Simulation summary

With r2SCAN with HSE06 band edges, we obtain for Al at the Zr position in calcium zirconium oxide (Ca2Zr3O8) (C2/m, monoclinic) (site 2a at 0 0 0) (remark: further charges may be stable) an E_ZPL (electron capture, initial charge 0) of 3.86 eV, a Franck–Condon shift for electron capture at charge 0 of 1.41 eV, an average vibrational quantum for electron capture by a centre of charge 0 of 61 meV, a lower bound on the Huang–Rhys factor S for electron capture in charge state 0 of 23.1, a classical nonradiative multiphonon (NMP) barrier for electron capture in charge state 0 of 1.06 eV and an E_em (radiative e⁻ capture, initial charge 0) of 2.45 eV.
Calculations on N at the Se position in ScPSe3S (P-1, triclinic) (site 2i at 0.12 0.54 0.79) with r2SCAN+rVV10 with HSE06 band edges yield an E_ZPL (electron capture, initial charge 0) of 1.37 eV, a Franck–Condon shift for electron capture at charge 0 of 0.46 eV, an average vibrational quantum for electron capture by a centre of charge 0 of 33 meV, a lower bound on the Huang–Rhys factor S for electron capture in charge state 0 of 13.9, a classical nonradiative multiphonon (NMP) barrier for electron capture in charge state 0 of 0.45 eV and an E_em (radiative e⁻ capture, initial charge 0) of 0.91 eV.